Simulation summary

Crystal	Space group	Functional	Remark	Energy of formation [eV per atom]	experimental value
orthorhombic ordered In0.25Al0.75P0.75Sb0.25	Pmm2, No. 25	PET-MAD-S 1.6 (machine-learned potential)	-	-0.48	-
LiMnOTe	Pmma	DFT-r2SCAN	-	-1.40	-
tetragonal Ca4Sb2Te	I-42d, No. 122	r2SCAN+rVV10	-	-1.44	-
orthorhombic C15HF11N2O2	Cmc2_1, No. 36	r2SCAN+rVV10	-	-0.76	-
triclinic calcium manganese pyrophosphate	P-1, No. 2	r2SCAN+U	-	-2.78	-
cubic Ti3SbH	Pm-3m, No. 221	DFT-PBEsol	-	-0.54	-
orthorhombic Cu2InBSe4	Aem2, No. 39	PET-OMat-S (machine-learned potential)	-	-0.22	-
RbHf3TiN5	R3m	DFT-r2SCAN	-	-1.65	-
MgIrPtB	Amm2	DFT-r2SCAN	-	-0.54	-
monoclinic Ti3Se2S4	C2/m, No. 12	HSE06+D3(BJ)	-	-1.49	-
orthorhombic Ni5As	Cmmm, No. 65	DFT-HSE06	doubtful	-0.17	-
1T-tin disulfide	-	rev-vdW-DF2	-	-0.51	formation enthalpy = -153.6 kJ/mol (298 K)